We ran BEEF-vdW on BFeSi in C2/m, No. 12 and found that its net magnetization is 0.19 μB/atom.
When CoGa₅Ti in P4/mmm, No. 123 is calculated with r2SCAN, the imaginary dielectric function ε_2 (interband only) at 0.5 eV is 26, the imaginary dielectric function ε_2 (interband only) at 0.75 eV is 27, the imaginary dielectric function ε_2 (interband only) at 1 eV is 17, the imaginary dielectric function ε_2 (interband only) at 1.25 eV is 22, the imaginary dielectric function ε_2 (interband only) at 1.5 eV is 19 and the imaginary dielectric function ε_2 (interband only) at 2 eV is 20.